crystal & symmetry & method & ΔH$_{f}$ [eV atom⁻¹] \\
\hline
CaAu4Al4 & P42/nmc & DFT (r2SCAN) & -0.5 \\
Hf$_{2}$ZrTiPd$_{4}$Ge$_{8}$ & I4mm & r2SCAN+SOC & -0.5 \\
RhPt & C2/m & DFT (r2SCAN) & 0.0 \\
SrSnCl$_{4}$ & I$\bar{4}$m2 & r2SCAN+rVV10 & -2.0 \\
In$_{6}$WO$_{12}$ & R$\bar{3}$ & DFT (r2SCAN) & -1.9 \\
In$_{5}$GaP$_{6}$ & P3m1 & PET-MAD-S 1.6 (machine-learned potential) & -0.4 \\
Sr$_{2}$CuZn$_{4}$Si$_{3}$ & P$\bar{4}$m2 & DFT (r2SCAN) & -0.3 \\
C$_{13}$H$_{13}$Br$_{3}$O$_{3}$ & P$\bar{1}$ & r2SCAN+rVV10 & -0.2 \\